Simulation summary

* CaLaNiFeO6 (Pc): r2SCAN energy by which FM order is favored over the best competing order 13 meV per magnetic atom
* PdSiBr7 (P-1): r²SCAN+rVV10 (remark: the magnetic order is undecided) energy by which FM order is favored over the best competing order 0.0 meV per magnetic atom
* Na3CuMn2Te4 (Cm): r2SCAN energy by which FM order is favored over the best competing order -90 meV per magnetic atom
* KMnRhS3 (R3m): r2SCAN energy by which FM order is favored over the best competing order -161 meV per magnetic atom
* FeClF (P21): r²SCAN+U energy by which FM order is favored over the best competing order -17 meV per magnetic atom
* NaCrCl3 (Pnma): r²SCAN+rVV10 energy by which FM order is favored over the best competing order 5 meV per magnetic atom
* NiCoO3 (R-3): r²SCAN+rVV10 energy by which FM order is favored over the best competing order 54.7 meV per magnetic atom
* Rb3TaMn2As4 (Cm): r²SCAN+rVV10 energy by which FM order is favored over the best competing order -68 meV per magnetic atom
* V5F12 (P312): r²SCAN+U energy by which FM order is favored over the best competing order -35.7 meV per magnetic atom